DFT results

Q: What does r2SCAN+rVV10 give for LiSnBr3 [R3c]?
A: The unit cell volume (hexagonal axes) is 862.2 Å³, the number of formula units Z is 6 and the volume per atom is 28.74 Å³.

Q: What does HSE06+D3(BJ) give for Sb₂N₂TeSe [P-1, triclinic] (remark: doubtful: the cell isn't fully relaxed)?
A: The unit-cell volume is 375.0 Å³ and the number of formula units Z is 2.

Q: What does PET-OMat-S (machine-learned potential) give for BaMg₃ [Pmmm, orthorhombic]?
A: The cell volume V (4 atoms) is 126.3 Å³.

Task: estimate the EAM (force field) result for Ta₂Pt₉Ni [P4/mmm, tetragonal].
Answer: unit cell volume (Z = 1) 182.2 Å³

Q: What does r²SCAN give for RuP₂O₇ [P2₁, monoclinic]?
A: The volume of the unit cell is 255.2 Å³ and the number of formula units Z is 2.

Task: estimate the HSEsol result for SnTaS2 [P63/mmc].
Answer: unit cell volume (Z = 2) 161.8 Å³ and volume per atom 20.22 Å³

Q: What does PET-MAD-S 1.6 (machine-learned potential) give for In₂C [P6₃/mmc, hexagonal]?
A: The unit cell volume (Z = 2) is 112.4 Å³ and the volume per atom is 18.73 Å³.

Task: estimate the r2SCAN+U+rVV10 result for Fe₃(HPO₄)₂(OH)₅·H₂O [P1, triclinic].
Answer: unit cell volume (Z = 1) 258.2 Å³